crystal, space group, case, functional, remark, result
Y2Pd2Zn15, R-3m, -, DFT-r2SCAN, -, formation energy -0.37 eV per atom
MoS2, "P63/mmc, no. 194", -, GW (G0W0@r2SCAN), -, theoretical min. direct gap 2.15 eV; Z(VBM) 0.74; renormalisation factor Z at the conduction-band minimum 0.74; theoretical energy gap including spin-orbit interaction 1.74 eV; theoretical minimum direct band gap with spin-orbit coupling 2.07 eV
Tl2PdF6, "P-3m1, no. 164", -, DFT-PBEsol, -, shear modulus (VRH average) 10.25 GPa; E_Hill 27.63 GPa; elastic stiffness c11 53.59 GPa; elastic stiffness c12 28.47 GPa; elastic stiffness c13 20.35 GPa
ZrSe2 on WSSe, -, -, r2SCAN+rVV10 with HSE06 band edges, this method failed a lab check: barrier for holes, ΔEv (bottom layer relative to the top layer) 0.711 eV
Sc3PdGa3Ge2, P-62m, -, DFT-r2SCAN, -, Ga 4p electron count per atom (filled states) 2.3; normalized first moment of the occupied Ga 4p projected density of states about EF -4.11 eV; Ge 4s electron count per atom (filled states) 1.3; normalized first moment of the occupied Ge 4s projected density of states about EF -9.51 eV; Ge 4p electron count per atom (filled states) 3.1; normalized first moment of the occupied Ge 4p projected density of states about EF -3.65 eV
PbCa2, "Pnma, no. 62", -, DFT-r2SCAN, -, compression modulus 31 GPa
Au7Sr4, "R-3m, no. 166", -, r2SCAN+rVV10, -, average surface energy γ_avg of the Wulff particle 0.79 J/m^2; surface area fraction of the dominant form on the equilibrium crystal shape 41 %; degree of flatness of the equilibrium particle shape 1.32; equilibrium crystal shape (ECS) elongation 1; Wulff shape sphericity Ψ 0.94; E_f of a 5 nm nanoparticle -0.560 eV per atom
CeBaLiTe3, "Cmcm, no. 63", -, r2SCAN+rVV10, -, electron effective mass along the a axis 0.46 m0; electron effective mass along [010] 0.61 m0; effective electron mass in the c direction 1.1 m0
Pt7Ge, Fm-3m, -, DFT-r2SCAN, -, elastic tensor component C11 306 GPa; elastic tensor component C12 222 GPa; elastic tensor component C44 48.5 GPa
Al4ThC4, "I4/m, no. 87", -, r2SCAN + SOC, "The undoped crystal's own electrons and holes change the coefficient by 10 μV/K or more up to 10¹⁹ per cm³ at 300 K, up to 10²⁰ at 600 K and up to 10²⁰ at 900 K, and the second set's often at heavier doping and lower temperature too. Those values, of which some even have their sign reversed, hang on the gap, and on giving electrons and holes the same relaxation time. r2SCAN usually makes a gap too narrow. HSE06 gives these bands a gap of 0.35 eV", undoped thermopower at room temperature with ∇T along a -67 μV K⁻¹; undoped thermopower at 600 K with ∇T along a 0 μV K⁻¹; undoped thermopower at 900 K with ∇T along a 32 μV K⁻¹; intrinsic c-axis thermopower at room temperature -291 μV K⁻¹; intrinsic c-axis thermopower at 600 K -222 μV K⁻¹; intrinsic c-axis thermopower at 900 K -181 μV K⁻¹
Ca5Pt2Bi, I4/mcm, -, DFT-r2SCAN, -, shortest Pt–Pt distance 2.75 Å; minimum calcium–platinum bond distance d_min 2.98 Å; minimum calcium–bismuth bond distance d_min 3.39 Å
HfBiSbO6, "P-31c, no. 163", -, DFT-r2SCAN, -, modulus of rigidity (G) 65.8 GPa; modulus of elasticity in tension 171 GPa; Poisson's ratio 0.30; crystallographic density Dx 8.07 g/cm3; bulk modulus (K) 135 GPa; universal elastic anisotropy (AU) 0.61
TiCs2F4Cl2, "C2/m, no. 12", at a pressure of 2 GPa, DFT-PBEsol, -, lowest zone-center optical phonon frequency (negative if imaginary) 40.23 cm^-1
La6Si2ON, "Fm-3m, no. 225", -, DFT-r2SCAN, -, La-5d N(EF) per eV per La atom 0.86; La-4f N(EF) per eV per La atom 0.16; Si-3p N(EF) per eV per Si atom 0.28; O-2p N(EF) per eV per O atom 0.043; N-2p N(EF) per eV per N atom 0.058
ordered BaMg1.5Zn0.5Sn2, "P-4m2, no. 115", -, DFT-r2SCAN, -, Re εr at 633 nm wavelength 11; imaginary part of the dielectric constant at a wavelength of 633 nm 18
InAs1−xPx (x = 0.8125)/InxAl1−xP (x = 0.75) interface on InP(001), -, -, HSE06 + SOC, -, ΔEc (second layer relative to the first layer) 0.419 eV; ΔEv (first layer relative to the second layer) 0.174 eV; theoretical band gap of the first layer 1.17 eV; theoretical band gap of the second layer 1.76 eV